Computed values

Q: What does r2SCAN meta-GGA give for Li4SrCu2 (space group Cmmm)?
A: The magnetic moment is 0.00 μB per formula unit.

Q: What does r2SCANh give for gamma-Sr₃WO₆?
A: The total spin moment is 0.00 μB/formula unit.